Computed values

Compound & Symmetry & Theory & Average volume per atom [A^3/atom] \\
\hline
PbCdS2 & P3m1 & GGA-PBEsol & 28.9 \\